B1 BaO was studied in G0W0@r²SCAN, where its calculated smallest vertical QP gap minus fundamental QP gap (G₀W₀ without e–h interaction) equals 0.00 eV. Within G0W0@r²SCAN, monoclinic N2S3O [No. 9] is found to have a calculated smallest vertical QP gap minus fundamental QP gap (G₀W₀ without e–h interaction) of 0.07 eV.